Calculated properties

According to r2SCAN meta-GGA, Fe2Pd6Au (C2/m) has a spontaneous magnetization of 0.74 T and a P(EF) of -60 %.